Computed values

Crystal, Symmetry, Functional, Remark, Result
InAlPAs, R3m, PET-OMat-S (machine-learned potential), -, cell volume V (hexagonal axes) 598.4 Å³; number of formula units Z 6; volume per atom 24.93 Å³
Pb2SSe, P3m1, DFT-PBE, -, conventional cell volume 118.4 Å³; number of formula units Z 1; volume per atom 29.61 Å³
CuWMoAl, F-43m, DFT-r2SCAN, -, cell volume (16 atoms) 233.7 Å³
Cu4InGa3O8, C2/m, MACE-MPA-0 (machine-learned potential), -, unit cell volume 391.3 Å³; number of atoms in the cell 32
ThBiAs, P4/nmm, r2SCAN+rVV10, -, unit-cell volume (Z = 2) 167.0 Å³; volume per atom 27.83 Å³
Zn5S3Te2, C2, Stillinger-Weber (force field), -, volume of the unit cell 467.0 Å³; number of formula units Z 2
NiCoPtAl3, P4mm, PET-OMat-S (machine-learned potential), -, cell volume 76.71 Å³; number of formula units Z 1
Mn2Ge3O8, P4332, r2SCAN+U+rVV10, -, cell volume V 584.5 Å³; number of formula units Z 4
CsAg2Cl3, Immm, r2SCAN+rVV10, -, conventional cell volume (Z = 2) 330.0 Å³
pyrite-type ruthenium disulfide, -, BEEF-vdW, -, cell volume V 183.1 Å³; number of atoms in the cell 12
RhCu2, I4/mmm, DFT-r2SCAN, -, conventional cell volume (Z = 2) 74.22 Å³
GeCSi6, Pm, DFT-PBE, -, volume of the conventional unit cell 143.4 Å³; number of formula units Z 1; volume per atom 17.92 Å³
YbZrF6, Fm-3m, DFT-r2SCAN, -, unit cell volume (Z = 4) 635.2 Å³; volume per atom 19.85 Å³
Cs2Te3, Cmc21, DFT-r2SCAN, -, volume of the unit cell 941.2 Å³; number of atoms in the cell 20; volume per atom 47.06 Å³
Al5PAs3Sb, R3m, DFT-PBE, -, "volume of the unit cell (hexagonal axes, 30 atoms) 726.9 Å³"
Nb2Ga, P-62m, PET-OMAD-S (machine-learned potential), -, unit-cell volume 152.1 Å³; number of atoms in the cell 9
Zr3Ir2PdGaAl2, Amm2, PET-MAD-S 1.6 (machine-learned potential), -, unit-cell volume (18 atoms) 311.3 Å³
Ba3SrAu2O4Cl2, Cm, SevenNet-l3i5 (machine-learned potential), -, unit cell volume 616.2 Å³; number of formula units Z 2; volume per atom 25.68 Å³
Rh3Cu2Ag2, Cmcm, PET-OMat-S (machine-learned potential), -, conventional cell volume (28 atoms) 409.3 Å³
NiPd5Zn2, Pmmm, DFT-r2SCAN, -, cell volume 111.7 Å³; number of atoms in the cell 8
Na5LiSe6, Amm2, PET-OMat-S (machine-learned potential), doubtful, volume of the unit cell (24 atoms) 612.9 Å³; volume per atom 25.54 Å³
NaSrInF6, P312, PET-MAD-S 1.6 (machine-learned potential), -, conventional cell volume 143.3 Å³; number of formula units Z 1
Cu2Ta4O11, C2221, DFT-HSE06, -, conventional cell volume 838.4 Å³; number of formula units Z 4
Tc9Al10Ge8, I4mm, DFT-r2SCAN, -, unit cell volume 762.5 Å³; number of formula units Z 2; volume per atom 14.12 Å³
TiOsP, Ima2, DFT-PBE, -, volume of the unit cell 502.6 Å³; number of formula units Z 12
LuScZnIn, I4/mmm, HSE12s, -, volume of the unit cell (16 atoms) 353.8 Å³
Sc3Sb, Pm-3m, DFT-PBE, -, cell volume (4 atoms) 90.96 Å³
PtGe, Imm2, DFT-HSE06, -, unit cell volume 302.6 Å³; number of atoms in the cell 16
NiRhP, P4/nmm, DFT-r2SCAN, -, volume of the unit cell 71.10 Å³; number of atoms in the cell 6
Mn5Fe2S8, I-4m2, DFT-r2SCAN, -, cell volume 634.2 Å³; number of atoms in the cell 30
PbFCl-type bismuth oxybromide, -, rev-vdW-DF2, -, cell volume 127.1 Å³; number of formula units Z 2
NiPtCuGa, Pmmm, DFT-r2SCAN, -, cell volume V (Z = 1) 50.92 Å³; volume per atom 12.73 Å³